Crystal, Space group, Method, Result
tetragonal HfTiNbGa, P4mm, DFT (PBEsol), conventional cell volume 69.50 Å³; number of formula units Z 1
rhombohedral K3SbSe4, R3c, r2SCAN meta-GGA, unit cell volume (hexagonal axes) 1570 Å³; number of atoms in the cell 48